B20 manganese silicide (P2_13) was studied in DFT (PBE), where its cell volume (Z = 4) equals 92.15 Å³ and its volume per atom equals 11.52 Å³.

Within r2SCAN meta-GGA, C15 W2Hf is found to have a cell volume (24 atoms) of 436.6 Å³.

Within r2SCAN meta-GGA, NbZn2Al (P3m1) is found to have a cell volume (Z = 3) of 181.9 Å³.

MnS (I-4m2) was studied in HSE03, where its cell volume equals 88.74 Å³ and its number of atoms in the cell equals 4.

normal spinel magnesium orthostannate was studied in rigid-ion Morse (force field), where its cell volume equals 649.5 Å³ and its number of formula units Z equals 8.

Ga2Mn2S5 (P-3m1) was studied in r2SCAN meta-GGA, where its cell volume equals 182.6 Å³ and its number of atoms in the cell equals 9.

Li2SrGeS4 (I-42m) was studied in r2SCAN meta-GGA, where its cell volume (16 atoms) equals 336.3 Å³.

SnMg2GeO6 (R3) was studied in DFT (PBE), where its cell volume (hexagonal axes) equals 326.2 Å³, its number of formula units Z equals 3 and its volume per atom equals 10.87 Å³.